compound & space group & system & functional & E_vac − E_CBM [eV] \\
\hline
GaAlAsSb & R3m, No. 160 & (11-20) slab, 8.4 Å thick film & HSE & 3.8 \\
NaAlO2 & Pna21, No. 33 & (010) slab, 10.6 Å thick film & AM05 & 2.4 \\
PbCdTe2 & R-3m, No. 166 & (11-20) slab, 4.4 Å thick film & GGA-PBEsol & 3.9 \\
Y3In2N5 & R-3m, No. 166 & (11-20) slab, 5.2 Å thick film & HSE & 3.0 \\